Calculated properties

Calculations on a neutral niobium antisite on the vanadium site (next to 3 C and 3 N) in Nb3V2CN4 [P3m1] (40-atom cell) with v2-sregTM yield a density of electronic states g(E) within roughly 0.4 eV on either side of the Fermi level of 0.380 states/eV per atom.

With rev-vdW-DF2, we obtain for 1T-Nb2CS2 [P-3m1] a density of electronic states g(E) within roughly 0.2 eV on either side of the Fermi level of 0.288 states/eV per atom.

Calculations on HfRuVSi2 [I-4m2] with HSE06 yield a density of electronic states g(E) within roughly 0.2 eV on either side of the Fermi level of 0.246 states/eV per atom, a spin polarization ratio near the Fermi energy of 42.05 % and a highest spin magnetic moment among all atomic sites of 1.503 μB.

Calculations on TeSeO4 [Ima2] with HSEsol (remark: without LO-TO splitting) yield a maximum zone-center phonon frequency (no LO-TO splitting) of 875 cm-1.